Computed values

We ran r2SCAN on monoclinic Ti8Mo2Fe (space group C2/m, No. 12) and found that its plasma frequency is 2.26 eV, its rms Fermi velocity is 1.88 ×10⁵ m/s, its resistivity times mean free path is 20.3 ×10⁻¹⁶ Ω m², its lowest plasma frequency is 1.93 eV, its highest plasma frequency is 2.53 eV and its resistivity times mean free path along best axis is 17.2 ×10⁻¹⁶ Ω m².
When cubic Mn2TaGa (space group Fm-3m, No. 225) is calculated with r2SCAN, the plasma frequency is 3.97 eV, the rms Fermi velocity is 3.53 ×10⁵ m/s, the resistivity times mean free path is 11.9 ×10⁻¹⁶ Ω m² and the spin polarisation of current is 14 %.
When hexagonal Ca2Co12As7 (space group P-6, No. 174) is calculated with r2SCAN, the plasma frequency is 1.59 eV, the rms Fermi velocity is 2.20 ×10⁵ m/s, the resistivity times mean free path is 46.3 ×10⁻¹⁶ Ω m², the lowest plasma frequency is 1.01 eV, the highest plasma frequency is 2.37 eV and the resistivity times mean free path along best axis is 22.8 ×10⁻¹⁶ Ω m².
We ran r2SCAN on tetragonal MoMnRh2 (space group I4/mmm, No. 139) and found that its plasma frequency is 4.54 eV, its rms Fermi velocity is 3.70 ×10⁵ m/s, its resistivity times mean free path is 9.85 ×10⁻¹⁶ Ω m², its lowest plasma frequency is 3.85 eV, its highest plasma frequency is 4.85 eV and its resistivity times mean free path along best axis is 8.83 ×10⁻¹⁶ Ω m².
When Ta5Mn6Al (space group Immm) is calculated with r2SCAN, the plasma frequency is 2.72 eV, the rms Fermi velocity is 2.54 ×10⁵ m/s, the resistivity times mean free path is 19.8 ×10⁻¹⁶ Ω m², the lowest plasma frequency is 2.19 eV, the highest plasma frequency is 3.01 eV and the resistivity times mean free path along best axis is 16.1 ×10⁻¹⁶ Ω m².
We ran r2SCAN on Ba4EuPt3O12 (space group C2/m) and found that its plasma frequency is 0.59 eV, its rms Fermi velocity is 0.88 ×10⁵ m/s, its resistivity times mean free path is 132 ×10⁻¹⁶ Ω m², its lowest plasma frequency is 0.51 eV, its highest plasma frequency is 0.66 eV and its resistivity times mean free path along best axis is 117 ×10⁻¹⁶ Ω m².
We ran r2SCAN on tetragonal Mg2Rh5GaSi2 (space group P4/mbm, No. 127) and found that its plasma frequency is 3.19 eV, its rms Fermi velocity is 4.33 ×10⁵ m/s, its resistivity times mean free path is 23.6 ×10⁻¹⁶ Ω m², its lowest plasma frequency is 2.08 eV, its highest plasma frequency is 4.68 eV and its resistivity times mean free path along best axis is 11.4 ×10⁻¹⁶ Ω m².
When orthorhombic Sc2AuSi3 (space group Fmmm, No. 69) is calculated with r2SCAN, the plasma frequency is 2.77 eV, the rms Fermi velocity is 3.94 ×10⁵ m/s, the resistivity times mean free path is 27.2 ×10⁻¹⁶ Ω m², the lowest plasma frequency is 2.54 eV, the highest plasma frequency is 2.91 eV and the resistivity times mean free path along best axis is 24.4 ×10⁻¹⁶ Ω m².